Simulation summary

Compound & Symmetry & Functional & Calculated Eg (monolayer) [eV] \\
\hline
C8H24Cu5N34 & P-1 & HSE06 & 2.48 \\